When C6H20CoN2O12 [P-1] is calculated with r2SCAN+U+rVV10, the magnetization is 0.11 T. When intermetallic YMn6Ga2Sn4 [P6/mmm] is calculated with DFT-r2SCAN, the magnetization is 1.02 T and the DOS spin polarization at EF is -29 %. Experimentally, Co0.5Ni0.5 (alloy, fcc, Fm-3m) has a saturation moment per atom of 1.173 μB (298 K). We ran DFT-r2SCAN on intermetallic CoNi [Pmmn] and found that its magnetization is 1.42 T and its DOS spin polarization at EF is -71 %. When C10H11Br3N4NiO [P-1] is calculated with r2SCAN+rVV10, the magnetization is 0.065 T. We ran DFT-r2SCAN on the sodium strontium ruthenium oxide NaSr2RuO6 [P21/c] and found that its magnetization is 0.088 T and its DOS spin polarization at EF is 100 %. We ran r2SCAN+U on Cu3Mn(PO4)4 [Pm] and found that its magnetization is 0.15 T and its DOS spin polarization at EF is 58 %. We ran r2SCAN+U+rVV10 on the rubidium manganese indium bromide Rb3MnIn3Br8 [R-3m] and found that its magnetization is 0.10 T. We ran r2SCAN+rVV10 on the cesium plutonium sulfide CsPuS2 [R-3m] and found that its magnetization is 0.48 T. When Sc3Cu2 [P4/mbm] is calculated with DFT-r2SCAN, the magnetization is 0.17 T and the DOS spin polarization at EF is -6 %. When Ca2Ir2O7 [Fd-3m] is calculated with DFT-r2SCAN, the magnetization is 0.080 T and the DOS spin polarization at EF is -51 %. When double perovskite La2MgRhO6 is calculated with DFT-r2SCAN, the magnetization is 0.095 T. When EuBr2·H2O [Pnma] is calculated with DFT-r2SCAN, the magnetization is 0.73 T. When the magnesium manganese chromium oxide Mg6MnCrO8 [P4/mmm] is calculated with r2SCAN+U, the magnetization is 0.67 T and the DOS spin polarization at EF is 100 %. We ran DFT-r2SCAN on Rh2MnAl [P4/mmm] and found that its magnetization is 0.94 T and its DOS spin polarization at EF is 39 %. When Ba5Ag2N [Fmmm] is calculated with r2SCAN+rVV10, the magnetization is 0.025 T and the DOS spin polarization at EF is -1 %. We ran r2SCAN+rVV10 on the lanthanum tin sulfide La6SnS4 [Cmcm] and found that its magnetization is 0.040 T and its DOS spin polarization at EF is 5 %. We ran r2SCAN+U on the lithium thallium chromium chloride LiTl3Cr2Cl9 [P-3m1] and found that its magnetization is 0.23 T. We ran DFT-r2SCAN on intermetallic La4NiAg3 [Pmm2] and found that its magnetization is 0.019 T and its DOS spin polarization at EF is 3 %. When CrO(PO4) [P-1] is calculated with r2SCAN+U+rVV10, the magnetization is 0.14 T. When the barium zirconium fluoride BaZr2F11 [Ibam] is calculated with DFT-r2SCAN, the magnetization is 0.046 T and the DOS spin polarization at EF is -100 %. We ran r2SCAN+rVV10 on Tl2US2F2 [C2/m] and found that its magnetization is 0.14 T. We ran DFT-r2SCAN on Ni2PdPt2 [C2/m] and found that its magnetization is 0.50 T and its DOS spin polarization at EF is -67 %. When Mn4(P4O13)(PO4)(P2O7) [P-1] is calculated with r2SCAN+U, the magnetization is 0.40 T. We ran DFT-r2SCAN on the cobalt titanium sulfide CoTi2S4 [Fd-3m] and found that its magnetization is 0.092 T and its DOS spin polarization at EF is -97 %. When intermetallic TaFeGa [Imma] is calculated with DFT-r2SCAN, the magnetization is 0.63 T and the DOS spin polarization at EF is 8 %. We ran r2SCAN+U on Na2NiPuO6 [P21/c] and found that its magnetization is 0.20 T. We ran r2SCAN+U+rVV10 on the thallium vanadium chloride Tl3V2Cl9 [Cm] and found that its magnetization is 0.066 T. When CrFe6Ge [Pm-3] is calculated with DFT-r2SCAN, the magnetization is 1.51 T and the DOS spin polarization at EF is -30 %. When the platinum aluminum iridium oxide PtAlIrO6 [P-31c] is calculated with DFT-r2SCAN, the magnetization is 0.26 T and the DOS spin polarization at EF is -94 %. When La9AlSn2 [P4/mmm] is calculated with DFT-r2SCAN, the magnetization is 0.051 T and the DOS spin polarization at EF is 0.0 %. We ran DFT-r2SCAN on intermetallic FeNi4Ir [Cmmm] and found that its magnetization is 1.14 T and its DOS spin polarization at EF is -41 %. When the sodium manganese titanium telluride Na2Mn2TiTe6 [C2/m] is calculated with r2SCAN+rVV10, the magnetization is 0.30 T and the DOS spin polarization at EF is 82 %.